r²SCAN+rVV10 predicts that C5H4IN2O2Rh in P21/c has a mean Bader basin volume (Rh) of 18.6 Å³, a mean Bader basin volume (C) of 11.0 Å³, a mean Bader basin volume (O) of 19.5 Å³, a mean Bader basin volume (N) of 11.8 Å³, a mean Bader basin volume (H) of 5.7 Å³ and a mean Bader basin volume (I) of 47.4 Å³.
HSE06 hybrid DFT predicts that Sb incorporated on Ge or Si sites at the boundary between the Si0.5Ge0.5 layer and the underlying Si(111) (1.95×10¹⁴/cm²) (remark: the alloy is an ordered stand-in) has an energy relative to the main interface site (in place of Si, in the interior of Si) of -0.01 eV, an energy relative to the main interface site (in place of Si, in the third atomic layer of Si) of 0.00 eV, an energy relative to the main interface site (in place of Si, in the first atomic layer of Si) of 0.00 eV and an energy relative to the main interface site (in place of Ge, in the interior of Si0.5Ge0.5) of 0.06 eV.
r²SCAN+rVV10 gives Rb2KSbCl6 in P21/c a calculated band gap of 3.77 eV.
r²SCAN+DMFT at 600 K with a fixed double counting, paramagnetic predicts that W2MnB4 in Immm (double counting: fixed, bands: r2scan, kelvin: 600) has a paramagnet's gap by DMFT of 0.0 eV, a lasting local moment by DMFT of 1.54 μB and an instantaneous local moment by DMFT of 2.4 μB.